Simulation summary

According to hybrid DFT (HSE06), SnSi4C (Cm, monoclinic) has a volume of the unit cell (12 atoms) of 222.9 Å³.
According to DFT (r2SCAN), the magnesium thorium sulfide MgThS3 (Pnma, orthorhombic) has a cell volume (20 atoms) of 430.8 Å³.
At the DFT (r2SCAN) level, the yttrium iridium boride YIrB (P-6m2, hexagonal) shows a unit cell volume (Z = 1) of 49.80 Å³.
At the DFT (r2SCAN) level, GaSiP (R3m, rhombohedral) shows a unit-cell volume (hexagonal axes, 18 atoms) of 363.1 Å³.
At the r²SCANh level, Ag8HgCd3Zn12Ga8S32 (P1, triclinic) shows a unit cell volume of 1359 Å³ and a number of formula units Z of 1.
According to HISS, Pd2PtCu2 intermetallic (Pm, monoclinic) has a unit cell volume (Z = 2) of 138.6 Å³ and a volume per atom of 13.86 Å³.
At the DFT (r2SCAN) level, the lanthanum indium aluminum antimonide La2InAl2Sb (Imm2, orthorhombic) shows a conventional cell volume of 326.1 Å³, a number of atoms in the cell of 12 and a volume per atom of 27.17 Å³.
According to DFT (r2SCAN), Mg3Hf3Cu3Zn2In (Imm2, orthorhombic) has a cell volume (24 atoms) of 409.7 Å³.
At the PBE+D3(BJ) level, wurtzite cadmium(II) sulfide (P63mc, hexagonal) shows a unit cell volume of 100.7 Å³, a number of formula units Z of 2 and a volume per atom of 25.19 Å³.
According to DFT (r2SCAN), ZrNiAl-type ErAgSn has a volume of the conventional unit cell of 206.7 Å³ and a number of atoms in the cell of 9.
According to MACE-MPA-0 (machine-learned potential), the hafnium zirconium tin oxide HfZr3SnO10 (R3m, rhombohedral) has a unit cell volume (hexagonal axes, 45 atoms) of 507.2 Å³.
According to MACE-MPA-0 (machine-learned potential), the indium gallium aluminum arsenide InGaAlAs3 (Cm, monoclinic) has a unit cell volume of 612.8 Å³, a number of atoms in the cell of 24 and a volume per atom of 25.53 Å³.
At the DFT (r2SCAN) level, the zirconium aluminum tin nitride Zr4AlSnN2 (P-6m2, hexagonal) shows a unit cell volume of 134.6 Å³ and a number of formula units Z of 1.
At the DFT (LDA) level, Ni2Si (dinickel silicide) (P-62m, hexagonal) shows a unit cell volume of 93.60 Å³ and a number of atoms in the cell of 9.
At the vdW-DF2 level, InSc3SeTe5 (R3m, rhombohedral) shows a cell volume V (hexagonal axes) of 992.7 Å³ and a number of atoms in the cell of 30.
According to DFT (r2SCAN), pseudobrookite-type magnesium dititanate has a unit cell volume of 363.8 Å³ and a number of formula units Z of 4.
At the DFT (r2SCAN) level, ZrRhBi (F-43m) shows a cell volume V (12 atoms) of 262.9 Å³.
According to r²SCAN+rVV10, the cesium silver lanthanum iodide Cs2AgLaI6 (P-3m1, trigonal) has a volume of the conventional unit cell of 437.2 Å³ and a number of formula units Z of 1.
At the rVV10 level, ErSeBr (Pmmn, orthorhombic) (remark: not the ground state) shows a unit cell volume of 183.7 Å³ and a number of atoms in the cell of 6.
At the DFT (PBE) level, KLaTi2O6 (P4/mmm) shows a cell volume of 122.2 Å³, a number of formula units Z of 1 and a volume per atom of 12.22 Å³.
At the hybrid DFT (HSE06) level, TbCuTeS (P21/c, monoclinic) shows a unit cell volume (16 atoms) of 347.5 Å³ and a volume per atom of 21.72 Å³.
According to rigid-ion Morse (force field), the barium zirconium tin oxide Ba2ZrSnO6 (P4/mmm, tetragonal) has a unit-cell volume (Z = 1) of 144.3 Å³ and a volume per atom of 14.43 Å³.
According to N12, ordered Ti2PdSi1.5Ge0.5 (Amm2, orthorhombic) has a unit cell volume of 293.5 Å³ and a number of atoms in the cell of 20.
At the PET-OMAD-S (machine-learned potential) level, Zn4S3Te (P3m1, trigonal) shows a conventional cell volume of 170.1 Å³ and a number of formula units Z of 1.
At the DFT (r2SCAN) level, BaBeAsH (P4/nmm, tetragonal) shows a cell volume of 154.6 Å³ and a number of atoms in the cell of 8.
At the SevenNet-l3i5 (machine-learned potential) level, LaTaO4 (C2/c) shows a volume of the conventional unit cell of 337.5 Å³, a number of formula units Z of 4 and a volume per atom of 14.06 Å³.
At the DFT (r2SCAN) level, the tantalum tungsten beryllium boride Ta3WBe5B3 (P-6m2, hexagonal) shows a volume of the unit cell of 119.5 Å³ and a number of formula units Z of 1.
According to r²SCAN+SOC, HfZr4Au intermetallic (P4/mmm, tetragonal) has a unit-cell volume of 132.0 Å³ and a number of atoms in the cell of 6.
At the DFT (PBEsol) level, Cu2GeS3 (copper germanium sulfide) (Imm2, orthorhombic) shows a volume of the unit cell (12 atoms) of 215.4 Å³.
According to PET-OMAD-S+D3(BJ) (machine-learned potential), ordered Cd0.4Hg0.6Se0.4Te0.2S0.4 (Pm, monoclinic) has a unit cell volume (20 atoms) of 544.4 Å³.
According to DFT (r2SCAN), SrHg3Ti4O12 (R3) has a cell volume (hexagonal axes) of 697.2 Å³ and a number of atoms in the cell of 60.
At the r²SCAN+rVV10 level, Cs3BiCl6 (cesium hexachlorobismuthate(III)) (C2/c, monoclinic) shows a unit cell volume of 2806 Å³, a number of formula units Z of 8 and a volume per atom of 35.08 Å³.